With r2SCAN with spin-orbit coupling, we obtain for Au1 Ge1 P1 [Cc] a spin splitting at the valence edge in r2SCAN of 55 meV, a spin splitting at the conduction edge in r2SCAN of 71 meV and a valley splitting of the valence edge in r2SCAN of 0.000 meV.